DFT-r2SCAN gives Hf5In2Al [I4/mmm] an electronic density of states N(E$_F$) with SO coupling of 0.83 per eV per atom.

DFT-r2SCAN gives K$_4$H$_2$S [No. 141] a r²SCAN energy gap without spin-orbit interaction of 3.73 eV.

r²SCAN+rVV10 predicts that Tl3La2ScS6 [C2/m] has a 3d orbital population per Sc atom (occupied states) of 1.6, a 3p orbital population per S atom (occupied states) of 4.7 and an occupied S 3p band center relative to the valence band maximum of -2.36 eV.

BLYP gives ceria (CeO$_2$) [No. 225] a formation energy from the elements of -3.57 eV/atom. Measurements on CeO2 (Fm-3m) find a formation enthalpy of -3.7408 eV/atom (298 K).